DFT results

monoclinic LaCO in #12, substitutional nitrogen on the oxygen site by hybrid DFT (HSE06) → E(3+/-) - E_VBM 2.52 eV, E_CBM - E(3+/-) 1.90 eV
monoclinic ZrO₂, substitutional nitrogen on the oxygen site, 4e (0.43, 0.17, 0.66), under optimal growth conditions for forming this defect by r²SCAN with HSE06 band edges (remark: further charges may be stable) → formation energy at the VBM for charge state +3 -2.66 eV, formation energy at the VBM for charge state +2 -1.14 eV, formation energy at the VBM for charge state +1 0.53 eV, formation energy at the VBM for charge state 0 2.24 eV, formation energy at the VBM for charge state -1 4.29 eV
rhombohedral Al₃MgSr₂ in #166 by DFT (r2SCAN) → real permittivity ε′ at 633 nm -8.1, ε″(633 nm) 16
monoclinic AuFeLa₄ in #15 by DFT (r2SCAN) → Fe atomic magnetic moment μ(Fe) 2.33 Bohr magnetons
monoclinic IrBi₂O₆ in #7 by hybrid DFT (HSE06) → magnitude of the largest Ir magnetic moment within atomic spheres 1.00 Bohr magnetons, magnitude of the largest O magnetic moment within atomic spheres 0.32 Bohr magnetons
trigonal Cr₂NaRb₃O₈ in #164 by DFT (r2SCAN) → electric field gradient (EFG) Vzz at sodium nuclei -0.43 ×10²¹ V/m², ηQ(Na) 0.00, magnitude of the Na quadrupole coupling constant 1.07 MHz, highest zero-field quadrupole resonance frequency of the Na nuclei 0.536 MHz, electric field gradient (EFG) Vzz at chromium nuclei -1.30 ×10²¹ V/m², ηQ(Cr) 0.00
hexagonal Pb₄Th₅ in #193, substitutional bismuth on the lead site (8-fold site), substitution level 1/16 by r²SCAN+SOC (remark: doubtful: it includes the strain energy of another functional's geometry) → substitutional energy -0.4 eV
Ru4Co5 in I4/mmm by DFT (LDA) → magnetic moment 0.1 μB/atom
Ca6RhAu5 in Immm by DFT (r2SCAN) → computed band-gap energy (incl. SOC) 0.00 eV
monoclinic Cd₂Mg₂TeSe₃ in #5, p-type carriers by HSE06+SOC → Seebeck coefficient (1e+18 cm⁻³ doping, 600 K) 646 μV K⁻¹, Seebeck coefficient (1e+19 cm⁻³ doping, 600 K) 448 μV K⁻¹, Seebeck coefficient (1e+20 cm⁻³ doping, 600 K) 259 μV K⁻¹, Seebeck coefficient (1e+21 cm⁻³ doping, 600 K) 109 μV K⁻¹
Ni2CoO2(BO3) in Pbam by r²SCAN+U → Co atomic magnetic moment μ(Co) 0.08 Bohr magnetons
VNi3 on ZnO(10-10) by r²SCAN with HSE06 band edges (remark: this method failed its lab check) → Schottky barrier Φn -0.05 eV, Schottky barrier Φp 2.55 eV
LiPr2OsO6 in P21/c by DFT (r2SCAN) → elastic tensor component C46 5.8 GPa
orthorhombic BiYOS₂ in #46 by r²SCAN+D3(BJ) → conduction-band effective mass 0.26 m_e
rhombohedral BaMg₂P₂O₈ in #148, evaluated at temperature T = 600 K by DFT (r2SCAN) → median mean free path Λ of thermal energy carriers 3.6 nm, median vg of heat-carrying phonons 3.1 km/s, median phonon lifetime (heat-carrying modes) 0.99 ps
monoclinic SnCdCu₂Te₃S in #8 by r²SCAN+rVV10 → K0 56 GPa
Sc2Co2Ge2C in C2/m by DFT (r2SCAN) → computed E_gap 0.0 eV
monoclinic PtIrSi₂ in #14, superlattice period 2 + 2 by HSEsol → density of states within about 0.4 eV of the Fermi energy 0.115 states/eV per atom
xenotime ErPO₄, substitutional fluorine on the oxygen site, at the defect's most favorable μ limit by r²SCAN with HSE06 band edges → formation energy at the VBM for charge state +1 -2.41 eV, formation energy at the VBM for charge state 0 2.72 eV, formation energy at the VBM for charge state -1 7.06 eV
monoclinic Al₂Lu₄O₉ in #14 by r²SCAN0 → magnetic moment 0.0 μB/atom
C15H18ClF2NO in C2 by r²SCAN+rVV10 → distance to the convex hull 225 meV atom⁻¹, cohesive energy Ec 4.67 eV per atom, volumetric mass density 1.53 g/cm^3
tetragonal CoGeON in #123 by hybrid DFT (HSE06) → computed E_gap 0.0 eV
P4/nmm BiOI(001) on R-3c Al2O3(0001) by r²SCAN+rVV10 with HSE06 band edges → valence band step from Al₂O₃ to BiOI -0.0869 eV, conduction band step from Al₂O₃ to BiOI -6.27 eV
monoclinic Mn₄FrO₈ in #12 by r²SCAN+U → computed minimum vertical gap between the valence and conduction bands 0.53 eV, computed band-gap energy (incl. SOC) 0.27 eV
orthorhombic HgZnAsO₅H in #62 by hybrid DFT (HSE06) → computed minimum vertical gap between the valence and conduction bands 3.41 eV, computed band-gap energy (incl. SOC) 3.30 eV, computed spin-orbit-corrected direct band-gap energy 3.39 eV
tetragonal AlPtLaN in #129 by DFT (r2SCAN) → density of states at the Fermi energy 0.32 per eV per atom
CsLiSnS3 in P-1 by r²SCAN+rVV10 → rigidity modulus 8 GPa, Young's modulus E 21 GPa
Sr2SeH2 in I4/mmm, on the lattice of Sr2TeH2 by DFT (r2SCAN) → lowest zone-center optical phonon frequency (negative if imaginary) 56.15 cm^-1, one-third of the trace of the high-frequency dielectric tensor 4.481, n∞ (orientational average) 2.117, ne − no -0.011
cubic TaV₃N in #221 by SevenNet-0 (machine-learned potential) → mean atomic volume 12 Å³ per atom
rock salt DySb by r²SCAN+rVV10 → imaginary part of the dielectric constant due to interband transitions at 3 eV 11, imaginary part of the dielectric constant due to interband transitions at 5 eV 12
La4Ti3O12 in R-3 by DFT (r2SCAN) → rigidity modulus 78.0 GPa, Young's modulus E 202 GPa, lateral contraction ratio ν 0.30, volumetric mass density 6.32 g/cm^3, incompressibility K 163 GPa, universal anisotropy index (5G_V/GR + KV/KR − 6) 0.45
tetragonal ZnNiMn₂C in #123, 120° spiral spin structure by AM05 (remark: doubtful) → relative total energy (ferromagnetic start = 0) 27.57 meV per Mn atom